Calculated properties

formula  symmetry  functional  remark  result
calcium palladium fluoride (CaPdF4)  I4/mcm, no. 140  r2SCAN+SOC  The undoped crystal's own electrons and holes change the coefficient by 10 μV/K or more up to 10¹⁹ per cm³ at 900 K, and the second set's often at heavier doping and lower temperature too. Those values, of which some even have their sign reversed, hang on the gap, and on giving electrons and holes the same relaxation time. r2SCAN usually makes a gap too narrow. HSE06 gives these bands a gap of 3.42 eV; The holes are so heavy that they may hop rather than move in bands, which the calculation assumes  Seebeck coefficient at zero doping and T = 900 K -792 μV/K
vanadium tin phosphide (V6SnP)  Pm-3, no. 200  DFT (r2SCAN)  -  ε2^inter(3 eV) 22; ε2^inter(5 eV) 9.0
cryolite-type Na3ScCl6  -  DFT (r2SCAN)  -  rigidity modulus 12.5 GPa; Young's modulus 32.1 GPa; Poisson ratio 0.28; crystal density 2.31 g/cm^3; bulk modulus B 24.3 GPa; universal anisotropy index A^U 0.48
Ce-Hg compound CeHg3  P6_3/mmc, no. 194  DFT (r2SCAN)  -  theoretical band gap 0.00 eV